Calculated properties

Zr3Zn3O (space group Fd-3m)
functional: r2SCAN, harmonic
top of the phonon spectrum by r2SCAN: 445 cm⁻¹
lowest phonon among the waves that double the cell (negative if imaginary) by r2SCAN: 61 cm⁻¹
ratio of the lowest phonon gap's upper edge to its lower (1 if there is no gap) by r2SCAN: 1.73
harmonic heat capacity per volume at 298 K by r2SCAN: 2.423 MJ/(m³·K)

beta-HfB2O5
functional: r2SCAN, harmonic
top of the phonon spectrum by r2SCAN: 1317 cm⁻¹
lowest phonon among the waves that double the cell (negative if imaginary) by r2SCAN: 76 cm⁻¹
ratio of the lowest phonon gap's upper edge to its lower (1 if there is no gap) by r2SCAN: 1.01
harmonic heat capacity per volume at 298 K by r2SCAN: 2.662 MJ/(m³·K)